Calculated properties

## NiIrF6 (R-3)
r2SCAN+U results
vibrational Helmholtz energy A_vib at 50 K: 56 meV/atom
vibrational Helmholtz energy A_vib at 100 K: 54 meV/atom
vibrational Helmholtz energy A_vib at 200 K: 43 meV/atom
vibrational Helmholtz energy A_vib at 298 K: 23 meV/atom
vibrational Helmholtz energy A_vib at 600 K: -75 meV/atom
vibrational Helmholtz energy A_vib at 1000 K: -261 meV/atom

## BaPtS₂ (Cmcm), p-type transport
HSE06 + spin-orbit coupling results
Seebeck coefficient (1e+18 cm⁻³ doping, 300 K): 633 μV/K
Seebeck coefficient (1e+19 cm⁻³ doping, 300 K): 435 μV/K
Seebeck coefficient (1e+20 cm⁻³ doping, 300 K): 238 μV/K
Seebeck coefficient (1e+21 cm⁻³ doping, 300 K): 67 μV/K

## CaAu₈Ga₂ (C2/m)
r²SCAN results
PDOS(EF) of calcium 3d orbitals per eV per atom of Ca: 0.20
PDOS(EF) of gold 5d orbitals per eV per atom of Au: 0.071
PDOS(EF) of gallium 4s orbitals per eV per atom of Ga: 0.12
PDOS(EF) of gallium 4p orbitals per eV per atom of Ga: 0.32

## C₁₂H₁₂N₂O₇ (P2₁2₁2)
r2SCAN+rVV10 results
EFG Vzz (N): -2.91 ×10²¹ V/m²
N quadrupolar asymmetry parameter ηQ: 0.97
modulus of the nitrogen nuclear quadrupole coupling e²Qq/h: 1.44 MHz
highest zero-field quadrupole resonance frequency of the N nuclei: 1.43 MHz

## TmNiC₂ (Amm2)
r²SCAN results
ρλ along the worst axis: 65.3 ×10⁻¹⁶ Ω m²

## LaCu₂InO₄ (P-3m1), -1.5% biaxial strain parallel to (0001)
HISS+SOC results
calculated smallest valence-to-conduction band gap at the same k-point: 3.481 eV
strain energy: 4.194 meV/atom
average in-plane stress (tensile positive): -2.864 GPa

## VNiIr (Cm)
r²SCAN results
density of states at the Fermi energy including spin-orbit interaction: 0.72 per eV per atom
atomization energy per atom with SOC: 5.58 eV per atom

## Pt₄AgAu₄ (I4/mmm)
r²SCAN results
⟨V_Bader⟩(Pt): 16.6 Å³
⟨V_Bader⟩(Ag): 14.4 Å³
⟨V_Bader⟩(Au): 16.8 Å³

## Ti₄C₂P (Cmcm)
r²SCAN results
R at λ = 450 nm: 46 %
R at λ = 550 nm: 44 %
R at λ = 633 nm: 44 %
R at λ = 650 nm: 45 %

## Ga₂OF₄ (P-1)
HSE06 results
calculated minimum direct energy gap: 5.28 eV

## MnCo₂Pb₃ (Cmmm)
SevenNet-l3i5 (machine-learned potential) results
remark: without LO-TO splitting
highest-frequency Γ mode without LO–TO splitting: 182 cm-1

## YZrN2 (R-3m)
r²SCAN results
vibrational Helmholtz energy A_vib at 50 K: 60 meV/atom
vibrational Helmholtz energy A_vib at 100 K: 59 meV/atom
vibrational Helmholtz energy A_vib at 200 K: 51 meV/atom
vibrational Helmholtz energy A_vib at 298 K: 34 meV/atom
vibrational Helmholtz energy A_vib at 600 K: -52 meV/atom
vibrational Helmholtz energy A_vib at 1000 K: -224 meV/atom